With HSE06, we obtain for the (100) tetragonal MoCr4 surface (#87) (film thickness 16.1 Å) a D(E) averaged from about 0.2 eV below to about 0.2 eV above EF of 0.517 states/eV per atom.
Calculations on tetragonal VPt12In3 (#123) with r²SCAN yield a partial DOS of V 3d states at EF per eV and V atom of 1.10, a partial DOS of Pt 5d states at EF per eV and Pt atom of 0.78, a partial DOS of In 5s states at EF per eV and In atom of 0.086 and a partial DOS of In 5p states at EF per eV and In atom of 0.083.
Calculations on tetragonal Y2NbRuSi2 (#115) with r²SCAN yield a mean atoms-in-molecules (AIM) basin volume for Y of 17.2 Å^3, a mean atoms-in-molecules (AIM) basin volume for Nb of 14.8 Å^3, a mean atoms-in-molecules (AIM) basin volume for Ru of 20.1 Å^3 and a mean atoms-in-molecules (AIM) basin volume for Si of 24.4 Å^3.
With r²SCAN with spin–orbit coupling, we obtain for monoclinic ordered Hg0.5Cd0.5ReO4 (#12) a spin-orbit-induced spin splitting in the valence band of 0.00 meV, a VB spin-splitting coefficient α of 0.00 eV Å, a conduction-band spin splitting of 0.00 meV and a conduction-band spin-splitting coefficient α of 0.00 eV Å.
With HSE06, we obtain for a random alloy of InGaO3 (R-3c) a calculated energy gap including spin-orbit interaction of 3.29 eV, a calculated min. direct gap of 3.53 eV and a calculated bowing constant of the band gap of 1.55 eV. Experimentally, undoped InGaO3 (β-Ga2O3 type, C2/m) has a band gap of 3.3 eV (approximate).
Calculations on monoclinic Mn2RhS4 (#12) with r²SCAN yield a ⟨q_Bader⟩(Mn) of 1.27 e, a ⟨q_Bader⟩(Rh) of 0.57 e and a ⟨q_Bader⟩(S) of -0.78 e.
With r²SCAN, we obtain for tetragonal FeRu4ZnGa2 (#123) a C11 of 391 GPa, a C12 of 106 GPa, a C13 of 182 GPa, a C33 of 312 GPa, a C44 of 143 GPa and a C66 of 65.9 GPa.
With PBE0, we obtain for marcasite-type RuAs2 (#58) (r2SCAN-optimized structure) a calculated min. direct gap of 2.21 eV.
With HSE06, we obtain for Zr(Se2O5)(SeO4) (Cc) a calculated min. direct gap of 4.96 eV and a calculated energy gap including spin-orbit interaction of 4.91 eV.
Calculations on cubic CoTi2S4 (#227) with r²SCAN yield a magnetization of 0.092 T and a spin polarization P at the Fermi energy of -97 %.
With rev-vdW-DF2, we obtain for trigonal IrTeBr (#156) a wavenumber of the lowest-lying optical phonon at the Brillouin zone centre (negative if imaginary) of 114.8 1/cm, an average lattice thermal conductivity at room temperature of 12.43 W/(m·K), a lattice thermal conductivity perpendicular to the c axis at room temperature of 17.83 W/(m·K), a κL,c(300 K) of 1.619 W/(m·K) and an average lattice thermal conductivity of the isotopically pure crystal at room temperature of 12.59 W/(m·K).
With MS-PBEl, we obtain for rhombohedral PbCdSe2 (#160) (remark: doubtful: it includes the strain energy of another functional's geometry) a formation enthalpy of -0.5 eV per atom.